{"formula": "CeRu2Si2", "sg": "I4/mmm, No. 139", "xc": "B3LYP", "formation energy [eV/atom]": -0.99}
{"formula": "chalcopyrite silver aluminum selenide", "case": "Sr incorporated on the Ag sublattice, Δμ at the growth limit of lowest defect ΔHf", "xc": "r²SCAN with HSE06 band edges", "remark": "further charges may be stable", "formation energy with Fermi level at valence band top (charge +1) [eV]": 0.25, "formation energy with Fermi level at valence band top (charge 0) [eV]": 2.52}